Calculated properties

[PET-OMAD-S (machine-learned potential)] monoclinic YLi2SbTe3Se in Pm: ΔH_f = -0.96 eV per atom
[r2SCAN] AgPaV2O8 in P-3m1: ΔH_f = -2.58 eV per atom
[r2SCAN+rVV10] orthorhombic AuCOCl in Cmcm: ΔH_f = -0.53 eV per atom
[r2SCAN] triclinic Zr9YO20 in P1: ΔH_f = -3.63 eV per atom
[r2SCAN+rVV10] rhombohedral Nb3CrSe8 in R3m: ΔH_f = -0.90 eV per atom
[PBE] Ca2Fe2O5 in Pnma: ΔH_f = -2.08 eV per atom; vs experiment: formation enthalpy = -511.3 kcal/mol (298 K)
[r2SCAN] orthorhombic Co3Cr in Pmmn (remark: doubtful): ΔH_f = 0.13 eV per atom
[r2SCAN] trigonal Ru3Nb3Ge2Si in P31m (remark: doubtful: it includes the strain energy of another functional's geometry): ΔH_f = -0.56 eV per atom
[optB88-vdW] orthorhombic CdGePAs in I212121: ΔH_f = -0.08 eV per atom
[r2SCAN+rVV10] monoclinic Np2AcRb3S6 in C2/m: ΔH_f = -2.00 eV per atom
[r2SCAN] hexagonal CoW in P63/mmc: ΔH_f = 0.14 eV per atom
[MACE-MPA-0 (machine-learned potential)] orthorhombic CuPdPtCo2Si in Pmm2, 3/3 superlattice: ΔH_f = 0.02 eV per atom
[r2SCAN] trigonal Sn2Au2LaBa in P-3m1: ΔH_f = -0.87 eV per atom
[LDA] K3BO3 in P63/m: ΔH_f = -2.12 eV per atom
[HSE06] Cu2HgSiTe3S in Cm: ΔH_f = -0.28 eV per atom
[r2SCAN+rVV10] triclinic C17H15BrO3 in P-1: ΔH_f = -0.13 eV per atom
[r2SCAN+rVV10] Y3IrI3 in P21/m: ΔH_f = -1.31 eV per atom
[r2SCAN+rVV10] trigonal Hg4PoTe3 in P3121: ΔH_f = -0.12 eV per atom
[PBEsol] YRu3Ni2 in P6/mmm: ΔH_f = -0.08 eV per atom
[optB88-vdW] Ru2Rh2Co in Immm (remark: doubtful: it includes the strain energy of another functional's geometry): ΔH_f = 0.07 eV per atom
[PET-OMAD-S (machine-learned potential)] rhombohedral Al2NbC2 in R-3m: ΔH_f = -0.19 eV per atom
[r2SCAN] rhombohedral CrIn3Mg2S8 in R-3m: ΔH_f = -1.08 eV per atom
[r2SCAN+rVV10] triclinic C12H9Br2NO2S in P-1: ΔH_f = -0.10 eV per atom
[r2SCAN] monoclinic Ga3Pt2Pd5 in C2/m: ΔH_f = -0.59 eV per atom
[r2SCAN] Sr2SnO4 in Fddd: ΔH_f = -2.56 eV per atom
[r2SCAN+U] orthorhombic V3AlO6F2 in Pmm2: ΔH_f = -2.83 eV per atom
[PET-OMat-S (machine-learned potential)] monoclinic ZnSiSbAs in Pc, 2/2 superlattice: ΔH_f = -0.05 eV per atom
[r2SCAN] monoclinic RhAl2 in C2/m: ΔH_f = -0.65 eV per atom
[PBEsol] ZrGa2 in P6/mmm: ΔH_f = -0.55 eV per atom
[r2SCAN] hexagonal PtHfGe in P63mc: ΔH_f = -0.98 eV per atom
[rev-vdW-DF2] AuGaSTe in I212121: ΔH_f = -0.24 eV per atom
[r2SCAN] As6O13 in P21/m: ΔH_f = -1.06 eV per atom